First-principles data

When electrons in Ag2W2O7 (P-1) is calculated with HSE06 with spin–orbit coupling, the Seebeck coefficient at 600 K (doping 1e+18 per cm³) is -701 μV/K, the Seebeck coefficient at 600 K (doping 1e+19 per cm³) is -502 μV/K, the Seebeck coefficient at 600 K (doping 1e+20 per cm³) is -304 μV/K and the Seebeck coefficient at 600 K (doping 1e+21 per cm³) is -112 μV/K.
When p-type carriers in SrCaHf2O6 (strontium calcium hafnium oxide) (Imm2, no. 44) is calculated with HSE06 with spin–orbit coupling, the Seebeck coefficient at 600 K (doping 1e+18 per cm³) is 785 μV/K, the Seebeck coefficient at 600 K (doping 1e+19 per cm³) is 587 μV/K, the Seebeck coefficient at 600 K (doping 1e+20 per cm³) is 391 μV/K and the Seebeck coefficient at 600 K (doping 1e+21 per cm³) is 211 μV/K.
We ran r²SCAN with spin–orbit coupling on electrons in the conduction band of LaY7O12 (lanthanum yttrium oxide) (C2/c, no. 15) and found that its Seebeck coefficient at 600 K (doping 1e+18 per cm³) is -537 μV/K, its Seebeck coefficient at 600 K (doping 1e+19 per cm³) is -342 μV/K, its Seebeck coefficient at 600 K (doping 1e+20 per cm³) is -166 μV/K and its Seebeck coefficient at 600 K (doping 1e+21 per cm³) is -65 μV/K.
When p-type carriers in ordered In0.25Al0.75N (Cm, no. 8) is calculated with HSE06 with spin–orbit coupling, the Seebeck coefficient at 600 K (doping 1e+18 per cm³) is 708 μV/K, the Seebeck coefficient at 600 K (doping 1e+19 per cm³) is 510 μV/K, the Seebeck coefficient at 600 K (doping 1e+20 per cm³) is 312 μV/K and the Seebeck coefficient at 600 K (doping 1e+21 per cm³) is 130 μV/K.
When electrons in the conduction band of AgAuTe (silver gold telluride) (C2/m, no. 12) is calculated with r²SCAN with spin–orbit coupling (remark: The undoped crystal's own electrons and holes change the coefficient by 10 μV/K or more up to 10²⁰ per cm³ at 300 K, up to 10²⁰ at 600 K and up to 10²¹ at 900 K, and the second set's often at heavier doping and lower temperature too. Those values, of which some even have their sign reversed, hang on the overlap, and on giving electrons and holes the same relaxation time. r2SCAN can close a real gap. HSE06 gives these bands no gap), the Seebeck coefficient at 600 K (doping 1e+18 per cm³) is 15 μV/K, the Seebeck coefficient at 600 K (doping 1e+19 per cm³) is 14 μV/K, the Seebeck coefficient at 600 K (doping 1e+20 per cm³) is 13 μV/K and the Seebeck coefficient at 600 K (doping 1e+21 per cm³) is -13 μV/K.
We ran HSE06 with spin–orbit coupling on electrons in the conduction band of BeZnGe2As4 (I-4, no. 82) and found that its Seebeck coefficient at 600 K (doping 1e+18 per cm³) is -508 μV/K, its Seebeck coefficient at 600 K (doping 1e+19 per cm³) is -318 μV/K, its Seebeck coefficient at 600 K (doping 1e+20 per cm³) is -174 μV/K and its Seebeck coefficient at 600 K (doping 1e+21 per cm³) is -94 μV/K.
When electrons in the conduction band of alpha-Ca2P2O7 is calculated with HSE06 with spin–orbit coupling, the Seebeck coefficient at 600 K (doping 1e+18 per cm³) is -496 μV/K, the Seebeck coefficient at 600 K (doping 1e+19 per cm³) is -301 μV/K and the Seebeck coefficient at 600 K (doping 1e+20 per cm³) is -126 μV/K.
We ran r²SCAN with spin–orbit coupling on electrons in the conduction band of AlTaS4 (aluminum tantalum sulfide) (P2/m, no. 10) (remark: The undoped crystal's own electrons and holes change the coefficient by 10 μV/K or more up to 10¹⁸ per cm³ at 300 K, up to 10¹⁹ at 600 K and up to 10²⁰ at 900 K, and the second set's often at heavier doping and lower temperature too. Those values hang on the gap, and on giving electrons and holes the same relaxation time. r2SCAN usually makes a gap too narrow. HSE06 gives these bands a gap of 0.55 eV) and found that its Seebeck coefficient at 600 K (doping 1e+18 per cm³) is -130 μV/K, its Seebeck coefficient at 600 K (doping 1e+19 per cm³) is -204 μV/K, its Seebeck coefficient at 600 K (doping 1e+20 per cm³) is -184 μV/K and its Seebeck coefficient at 600 K (doping 1e+21 per cm³) is -51 μV/K.
When electrons in BaZnGe (P63/mmc) is calculated with HSE06 with spin–orbit coupling, the Seebeck coefficient at 600 K (doping 1e+18 per cm³) is -2 μV/K, the Seebeck coefficient at 600 K (doping 1e+20 per cm³) is -6 μV/K and the Seebeck coefficient at 600 K (doping 1e+21 per cm³) is -22 μV/K.
When electrons in the conduction band of sodalite-type Sr4Al6WO16 (I-43m, no. 217) is calculated with HSE06 with spin–orbit coupling, the Seebeck coefficient at 600 K (doping 1e+18 per cm³) is -508 μV/K, the Seebeck coefficient at 600 K (doping 1e+19 per cm³) is -312 μV/K and the Seebeck coefficient at 600 K (doping 1e+20 per cm³) is -136 μV/K.
When holes in monazite-type BiPO4 (P21/c) is calculated with r²SCAN with spin–orbit coupling, the Seebeck coefficient at 600 K (doping 1e+18 per cm³) is 755 μV/K, the Seebeck coefficient at 600 K (doping 1e+19 per cm³) is 557 μV/K, the Seebeck coefficient at 600 K (doping 1e+20 per cm³) is 361 μV/K and the Seebeck coefficient at 600 K (doping 1e+21 per cm³) is 179 μV/K.
We ran HSE06 with spin–orbit coupling on p-type carriers in CuHgInTe3 (copper mercury indium telluride) (Cm, no. 8) and found that its Seebeck coefficient at 600 K (doping 1e+18 per cm³) is 344 μV/K, its Seebeck coefficient at 600 K (doping 1e+19 per cm³) is 318 μV/K, its Seebeck coefficient at 600 K (doping 1e+20 per cm³) is 156 μV/K and its Seebeck coefficient at 600 K (doping 1e+21 per cm³) is 58 μV/K.